| Crystal | Symmetry | System | Theory | Remark | γ_surf [J m⁻²] |
|---|---|---|---|---|---|
| ordered SnSi1.5Ge0.5C2 | Imm2 | (010) facet, 5.1 Å film | r²SCAN+SOC | doubtful: it includes the strain energy of another functional's geometry | 1.50 |
| Ge7Te8 | Fm-3m | (210) surface | r²SCAN | - | 0.21 |
| NbTaO5 | Cm | (311) facet | r²SCAN+rVV10 | - | 0.97 |
| ZnCd2 | P-3m1 | (11-20) facet | r²SCAN+rVV10 | - | 0.67 |
| CsNaTiO3 | Cmcm | (010) surface | r²SCAN | - | 0.51 |
| PdHfAs | P-62m | (10-10) facet, 23.0 Å film | r²SCAN | - | 1.56 |
| Ge5S2SeTe2 | Cm | (010) surface, 4.0 Å film | WC | doubtful: it includes the strain energy of another functional's geometry | 0.32 |
| gamma-Li3PS4 | - | (120) facet | r²SCAN+rVV10 | - | 0.37 |